DFT results

| Compound | Symmetry | System | Functional | Remark | Formation energy from the elements [eV per atom] |
|---|---|---|---|---|---|
| Cs2AgVS4 | Fddd | - | rev-vdW-DF2 | - | -1.1 |
| InPd6NaO8 | Pm-3 | - | DFT (r2SCAN) | - | -0.9 |
| BaLaIr | P-3m1 | - | r2SCAN+rVV10 | - | -0.4 |
| ordered Ga2Se2Te0.5S0.5 | Imm2 | 1:1 superlattice | DFT (LDA) | doubtful: it includes the strain energy of another functional's geometry | -0.5 |